Computed values

At the r2SCAN level, CaCo2NiB2 (space group Cmmm) (no spin) shows an E_f of -0.3 eV per atom.

At the r2SCAN level, Ag5Sb3 (space group Cmmm) shows an E_f of 0.1 eV per atom.

According to r2SCAN+rVV10, Pd2IrTe6 (space group P-31m) has an E_f of -0.4 eV per atom.

At the r2SCAN level, Mn5Co8Ga3 (space group R-3m) shows an E_f of -0.2 eV per atom.

According to r2SCAN+D3(BJ)-ATM, HfSi2Ge3N8 (space group C2/m) has an E_f of -0.6 eV per atom.

At the r2SCAN+rVV10 level, CaAuSb (space group P63/mmc) shows an E_f of -0.9 eV per atom.

According to SOGGA, Sc4AsSb2Bi (space group P2/m) (remark: doubtful: it includes the strain energy of another functional's geometry) has an E_f of -1.0 eV per atom.

At the rVV10 level, BaFeRhP2 (space group I-4m2) shows an E_f of -0.9 eV per atom.